Simulation summary

Crystal  Symmetry  Method  Cell volume [Å³]  Number of atoms in the cell
BaSrMgSi2  Amm2  r²SCAN  565.8  20